DFT results

[r²SCAN] SnZrBa₂O₆ (Fm3̄m): energy of mixing from BaZrO3 and BaSnO3 in the I4/mcm structure = -25.56 meV/atom